Calculated properties

1. BiOI monolayer/NbS2: r²SCAN+rVV10 unrelaxed work of separation 0.241 J/m², spacing 3.47 Å, work function of the contact 6.30 eV, change of vacuum level on adding the sheet -0.210 eV
2. Bi2Te3 monolayer/Nb(100): r²SCAN+rVV10 (remark: the sheet didn't stay whole) unrelaxed work of separation 4.235 J/m², spacing 1.781 Å, work function of the contact 3.620 eV, change of vacuum level on adding the sheet 1.081 eV
3. WSSe monolayer (Se side down)/PdBi2: r²SCAN+rVV10 unrelaxed work of separation 0.331 J/m², spacing 3.62 Å, work function of the contact 3.81 eV, change of vacuum level on adding the sheet 0.861 eV
4. MoS2 monolayer/Ta2Se: r²SCAN+rVV10 unrelaxed work of separation 0.361 J/m², spacing 3.27 Å, work function of the contact 3.75 eV, change of vacuum level on adding the sheet 0.638 eV
5. HfS2 monolayer/TiS2: r²SCAN+rVV10 unrelaxed work of separation 0.245 J/m², spacing 3.27 Å, work function of the contact 5.90 eV, change of vacuum level on adding the sheet -0.0738 eV
6. GaS monolayer/Nb(110): r²SCAN+rVV10 (remark: the sheet didn't stay whole) unrelaxed work of separation 5.616 J/m², spacing 1.797 Å, work function of the contact 4.700 eV, change of vacuum level on adding the sheet 0.410 eV
7. MoS2 monolayer/TiC(100): r²SCAN+rVV10 unrelaxed work of separation 0.450 J/m², spacing 3.115 Å, work function of the contact 4.659 eV, change of vacuum level on adding the sheet 0.080 eV
8. monolayer WSSe (S side down) on graphite: r²SCAN+rVV10 unrelaxed work of separation 0.329 J/m², spacing 3.442 Å, work function of the contact 4.307 eV, change of vacuum level on adding the sheet -0.511 eV
9. WSi2N4 monolayer/Sb(0001): r²SCAN+rVV10 unrelaxed work of separation 0.242 J/m², spacing 3.56 Å, work function of the contact 4.30 eV, change of vacuum level on adding the sheet -0.211 eV
10. monolayer WSe2 on Fe(100): r²SCAN+rVV10 unrelaxed work of separation 0.967 J/m², spacing 2.50 Å, work function of the contact 3.84 eV, change of vacuum level on adding the sheet 0.182 eV
11. monolayer ZrSe2 on Ga(010): r²SCAN+rVV10 unrelaxed work of separation 0.786 J/m², spacing 2.489 Å, work function of the contact 4.778 eV, change of vacuum level on adding the sheet 0.250 eV
12. PbI2 monolayer/TiC(100): r²SCAN+rVV10 unrelaxed work of separation 0.278 J/m², spacing 3.45 Å, work function of the contact 4.68 eV, change of vacuum level on adding the sheet -0.214 eV